Computed values

DFT-LDA predicts that BaPt3Cu2 in P6/mmm has a unit cell volume of 103.0 Å³ and a number of atoms in the cell of 6.

r2SCAN+rVV10 predicts that SrCo3O4 in Cmmm (remark: doubtful) has a unit cell volume (Z = 2) of 209.3 Å³.

DFT-LDA gives Hf2Nb2MoC5 in R-3m a unit cell volume (hexagonal axes) of 333.7 Å³ and a number of formula units Z of 3.

DFT (r2SCAN) gives Au8Al in I4/mmm a unit cell volume of 310.0 Å³ and a number of atoms in the cell of 18.

DFT (r2SCAN) gives Sr2Li2HfSe5 in C2/m a unit cell volume (20 atoms) of 490.3 Å³.

DFT (PBE) gives Sc3V3Tl2C2 in P-4m2 a unit cell volume of 161.8 Å³, a number of atoms in the cell of 10 and a volume per atom of 16.18 Å³.

DFT (r2SCAN) predicts that IrGe in Pnma has a unit cell volume of 125.4 Å³ and a number of atoms in the cell of 8.

r2SCAN+D3(BJ)-ATM predicts that Sc2ZnO4 in R3m has a unit cell volume (hexagonal axes, 21 atoms) of 255.0 Å³.

BEEF-vdW gives TiWCu in P4/nmm a unit cell volume (Z = 2) of 89.81 Å³ and a volume per atom of 14.97 Å³.

DFT (r2SCAN) predicts that 4H-ZnS in P63mc has a unit cell volume (8 atoms) of 156.6 Å³.

DFT (r2SCAN) gives Sc2Ti4Al3N3 in C2/c a unit cell volume (Z = 4) of 671.5 Å³ and a volume per atom of 13.99 Å³.

hybrid DFT (HSE06) predicts that orthorhombic AgInS2 has a unit cell volume (Z = 4) of 397.3 Å³ and a volume per atom of 24.83 Å³.